Calculated properties

DFT-r2SCAN gives YRhIn4Ga (space group P4/mmm) an imaginary dielectric function ε2 (interband only) at 0.5 eV of 42, an imaginary dielectric function ε2 (interband only) at 0.75 eV of 36, an imaginary dielectric function ε2 (interband only) at 1 eV of 31, an imaginary dielectric function ε2 (interband only) at 1.25 eV of 28, an imaginary dielectric function ε2 (interband only) at 1.5 eV of 30 and an imaginary dielectric function ε2 (interband only) at 2 eV of 25.
DFT-r2SCAN gives the (110) surface plane of CsCl-type LaIn (space group Pm-3m) (top layer LaIn, then LaIn) a work function φ of 2.97 eV.
DFT-r2SCAN gives MnRhAs (space group P-62m) a net magnetization of 0.00 μB/atom.
DFT-PBEsol gives Ag2CuAsSe4 (space group I-4) a ΔEf of -0.06 eV/atom.
r2SCAN+rVV10 predicts that Ba3InP3 (space group Pnma) has an energy above the convex hull of 0.0 meV/atom, a cohesive energy of the solid of 4.01 eV/atom and a density ρ of 4.71 g/cm^3.
DFT-r2SCAN gives Co5NiIr6 (space group Immm) a net magnetization of 0.00 μB/atom.
r2SCAN+U gives Sr4Fe3IrO12 (space group P4/m) a local magnetic moment on Ir of 1.10 μ_B.
r2SCAN+rVV10 predicts that Ba2YSe3 (space group C2/m) has a Ba root mean square displacement (1D RMSD) at 298 K of 0.100 angstrom, an Y root mean square displacement (1D RMSD) at 298 K of 0.098 angstrom and a Se root mean square displacement (1D RMSD) at 298 K of 0.097 angstrom.